Zr$_{3}$Fe$_{2}$Si$_{4}$ (space group C2/m) / r2SCAN / mean Bader basin volume (Zr) 14.0 Å³ / mean Bader basin volume (Fe) 13.6 Å³ / mean Bader basin volume (Si) 17.8 Å³
CaMgAuIn (space group C2/m) / r2SCAN / quadrupole coupling size (Mg) 6.16 MHz / highest NQR line (Mg) 1.76 MHz / field gradient Vzz (In) 7.62 ×10²¹ V/m² / field gradient's asymmetry (In) 0.49 / quadrupole coupling size (In) 142 MHz / highest NQR line (In) 23.3 MHz
Hf$_{3}$CoIrCuAl$_{3}$ (space group P-6) / r2SCAN / elastic constant (C11) 274 GPa / elastic constant (C12) 90.3 GPa / elastic constant (C13) 128 GPa / elastic constant (C33) 195 GPa / elastic constant (C44) 122 GPa
Sr$_{2}$PtTeO$_{6}$ (space group C2/m) / r2SCAN / elastic constant (C46) 3.3 GPa
Mg$_{2}$BeCdS$_{4}$ (space group R3m) / PET-OMat-S (machine-learned potential) / shear modulus (Hill average) 19.87 GPa / Young's modulus (Hill average) 53.58 GPa / elastic constant C11 82.95 GPa / elastic constant C12 45.31 GPa / elastic constant C13 39.35 GPa / elastic constant C33 120.9 GPa
IrF$_{4}$ (space group Fdd2), at 5 GPa / PBEsol / net magnetic moment 0.20 μB per atom
Hf$_{6}$CoCu (space group I4/mmm) / r2SCAN / field gradient Vzz (Co) -2.43 ×10²¹ V/m² / field gradient's asymmetry (Co) 0.00 / quadrupole coupling size (Co) 24.7 MHz / highest NQR line (Co) 5.30 MHz / field gradient Vzz (Cu) -1.83 ×10²¹ V/m² / field gradient's asymmetry (Cu) 0.00
Mo8P5 (space group Pm), neutral P vacancy (site 3 of 5), 26-atom cell / SG4 / density of states within about 0.4 eV of the Fermi level 0.660 states/eV per atom
LaRh$_{2}$Sn$_{4}$ (space group Pnma) / r2SCAN / nearest neighbours (Rh–Sn) 2.70 Å / nearest neighbours (La–Sn) 3.21 Å
Ba$_{2}$MgSb$_{2}$ (space group Ibam) / r2SCAN+rVV10 / gap slope with pressure -49.3 meV/GPa / computed gap slope with log volume 1.71 eV / computed least direct gap slope with log volume 1.71 eV / hydrostatic bulk modulus 34.7 GPa
YNb$_{3}$S$_{6}$ (space group P6$_{3}$/mcm) / r2SCAN / rms displacement along one axis at 0 K (Y) 0.039 Å / rms displacement along one axis at 0 K (Nb) 0.032 Å / rms displacement along one axis at 0 K (S) 0.045 Å
Mn$_{2}$CoNi (space group Cmmm) / PBEsol / lattice constant a 4.845 Å / lattice constant b 7.000 Å / lattice constant c 2.423 Å / density 9.194 g/cm³ / mean distance to the nearest neighbour 2.423 Å
cubic NiAl(110)/face-centered cubic Pd(100) / r2SCAN+rVV10 / work of separation 4.18 J/m² / shortest distance across 2.45 Å / contact potential -0.32 eV
Ge, substitutional Ga atom (GaGe) / HSE06 / net spin moment (charge -1) 0 μB
ordered In$_{0.75}$Ga$_{0.25}$N (space group Cm), missing Ga atom (VGa) / r2SCAN with HSE06 band edges / transition level above valence band (+3/+1) 0.58 eV / transition level below conduction band (+3/+1) 0.43 eV / transition level above valence band (+1/0) 1.00 eV / transition level below conduction band (+1/0) 0.01 eV
cubic LuPd(100)/polar orthorhombic ZrO$_{2}$(100) / r2SCAN+rVV10 / shortest distance across 2.09 Å / interface dipole -0.07 eV